Calculated properties

r2SCAN meta-GGA run on V3ScB8 (space group P6/mmm) finished: scandium 3d occupation number per atom = 2.0, centre of gravity of the occupied Sc 3d states with respect to the Fermi energy = -2.97 eV, vanadium 3d occupation number per atom = 3.9, centre of gravity of the occupied V 3d states with respect to the Fermi energy = -3.31 eV, boron 2p occupation number per atom = 2.6, centre of gravity of the occupied B 2p states with respect to the Fermi energy = -5.67 eV
r2SCAN with spin–orbit coupling run on CuGaTe2 (space group P3m1) (remark: The undoped crystal's own electrons and holes change the coefficient by 10 μV/K or more up to 10²⁰ per cm³ at 300 K, up to 10²¹ at 600 K and up to 10²¹ at 900 K, and the second set's often at heavier doping and lower temperature too. Those values, of which some even have their sign reversed, hang on the overlap, and on giving electrons and holes the same relaxation time. r2SCAN can close a real gap) finished: σa/τ (undoped, 300 K) = 26 ×10¹⁸ per Ω m s, σa/τ (undoped, 600 K) = 36 ×10¹⁸ per Ω m s, σa/τ (undoped, 900 K) = 47 ×10¹⁸ per Ω m s, undoped electrical conductivity over relaxation time along the c axis at 300 K = 18 ×10¹⁸ per Ω m s, undoped electrical conductivity over relaxation time along the c axis at 600 K = 20 ×10¹⁸ per Ω m s, undoped electrical conductivity over relaxation time along the c axis at 900 K = 23 ×10¹⁸ per Ω m s